Calculated properties

According to RPBE, a (130)-oriented Ti3InO surface [Cmcm, no. 63] has a ΔE_CO* (RPBE) of -2.42 eV.
According to RPBE, a (100)-oriented CaIrB surface [Cmce, no. 64] has a ΔE_CO* (RPBE) of -1.20 eV.